{"compound": "CuNi3Sr2Sb4", "space_group": "P-4m2, #115", "method": "r²SCAN", "unit cell volume (Z = 1) [Å³]": 210.0}
{"compound": "Si3F10", "space_group": "P21, #4", "method": "HSE", "unit cell volume [Å³]": 1051, "number of formula units Z": 4}
{"compound": "ZnSnF6", "space_group": "R-3", "method": "r²SCAN+rVV10", "remark": "doubtful: it relaxed to a cell whose proportions differ from the given one's by over 8%", "unit cell volume (hexagonal axes, 24 atoms) [Å³]": 303.8}
{"compound": "NbW3Mo2", "space_group": "P4/mmm", "method": "r²SCAN", "unit cell volume [Å³]": 96.67, "number of atoms in the cell": 6, "volume per atom [Å³]": 16.11}
{"compound": "Sn4Ca2SeS5", "space_group": "Cmmm, #65", "method": "mBEEF", "unit cell volume [Å³]": 601.2, "number of formula units Z": 2, "volume per atom [Å³]": 25.05}
{"compound": "PtGe", "space_group": "F-43m, #216", "method": "GGA-PBEsol", "unit cell volume (Z = 4) [Å³]": 170.9}
{"compound": "Co2Mn2SiGe", "space_group": "Pmc21, #26", "method": "GGA-PBE", "unit cell volume [Å³]": 149.8, "number of atoms in the cell": 12}
{"compound": "Ba3MgGeN4", "space_group": "Pnna", "method": "r²SCAN", "unit cell volume [Å³]": 667.1, "number of atoms in the cell": 36}
{"compound": "NaK2RbCl4", "space_group": "P2/m, #10", "method": "rev-vdW-DF2", "unit cell volume [Å³]": 244.2, "number of atoms in the cell": 8}
{"compound": "Ba3In2N4", "space_group": "Pnna", "method": "r²SCAN", "unit cell volume (Z = 4) [Å³]": 740.2}
{"compound": "AgOsGd2", "space_group": "P4/mmm, #123", "method": "r²SCAN", "unit cell volume (Z = 1) [Å³]": 89.40}
{"compound": "NiMgO2", "space_group": "P-3m1, #164", "method": "MACE-MPA-0 (machine-learned potential)", "unit cell volume (12 atoms) [Å³]": 116.1, "volume per atom [Å³]": 9.676}
{"compound": "W2MoSe3Te3", "space_group": "P3m1, #156", "method": "r²SCAN+rVV10", "unit cell volume [Å³]": 209.7, "number of atoms in the cell": 9}
{"compound": "Co2HfP2", "space_group": "P-3m1, #164", "method": "rMS-RPBEl", "unit cell volume [Å³]": 68.29, "number of atoms in the cell": 5, "volume per atom [Å³]": 13.66}
{"compound": "Ni4GeSi3", "space_group": "P21/m, #11", "method": "TPSS", "unit cell volume [Å³]": 195.2, "number of formula units Z": 2}
{"compound": "ZnMgNa2As2", "space_group": "P-4m2, #115", "method": "r²SCAN", "unit cell volume [Å³]": 127.8, "number of formula units Z": 1}
{"compound": "MgZnSSe", "space_group": "P3m1", "method": "r²SCAN", "unit cell volume [Å³]": 90.84, "number of atoms in the cell": 4, "volume per atom [Å³]": 22.71}
{"compound": "CuGePS", "space_group": "R3m, #160", "method": "r²SCAN", "unit cell volume (hexagonal axes, 12 atoms) [Å³]": 224.5, "volume per atom [Å³]": 18.71}
{"compound": "CrO2H2", "space_group": "I4122, #98", "method": "r²SCAN", "unit cell volume (Z = 4) [Å³]": 200.4, "volume per atom [Å³]": 10.02}
{"compound": "HfTi2N3Cl3", "space_group": "Pmmn", "method": "r²SCAN", "unit cell volume [Å³]": 331.7, "number of formula units Z": 2, "volume per atom [Å³]": 18.43}
{"compound": "Co3Fe", "space_group": "Pm-3m, #221", "method": "r²SCAN+rVV10", "unit cell volume (Z = 1) [Å³]": 43.78}
{"compound": "TiSi2O6", "space_group": "C2", "method": "r²SCANh", "unit cell volume [Å³]": 255.4, "number of formula units Z": 2}
{"compound": "Al3Zn2Ag3", "space_group": "P-1, #2", "method": "r²SCAN", "unit cell volume (8 atoms) [Å³]": 127.4}
{"compound": "L12 Co3Ti", "space_group": "Pm-3m, #221", "method": "r²SCAN", "remark": "doubtful", "unit cell volume [Å³]": 46.17, "number of formula units Z": 1, "volume per atom [Å³]": 11.54}
{"compound": "SbS2F6", "space_group": "P-1, #2", "method": "r²SCAN+rVV10", "unit cell volume [Å³]": 266.2, "number of atoms in the cell": 18}
{"compound": "PtPS", "space_group": "P213", "method": "r²SCAN", "unit cell volume (12 atoms) [Å³]": 199.3, "volume per atom [Å³]": 16.61}
{"compound": "defect chalcopyrite Ga2HgS4", "method": "PET-OMAD-S (machine-learned potential)", "unit cell volume (Z = 2) [Å³]": 311.3, "volume per atom [Å³]": 22.24}
{"compound": "Ti3ZrO8", "space_group": "Cmmm, #65", "method": "r²SCAN+U", "unit cell volume [Å³]": 265.0, "number of atoms in the cell": 24, "volume per atom [Å³]": 11.04}
{"compound": "Ti9CsC6O6", "space_group": "C2/m, #12", "method": "r²SCAN", "unit cell volume (Z = 2) [Å³]": 577.7}
{"compound": "PtW3", "space_group": "P2/m, #10", "method": "r²SCAN", "unit cell volume [Å³]": 63.07, "number of formula units Z": 1}
{"compound": "Au2CuBa4", "space_group": "C2/m, #12", "method": "HISS", "unit cell volume (Z = 2) [Å³]": 579.9, "volume per atom [Å³]": 41.42}
{"compound": "Pd3NiZr2HfAs4", "space_group": "Pm, #6", "method": "r²SCAN", "unit cell volume [Å³]": 194.6, "number of atoms in the cell": 11}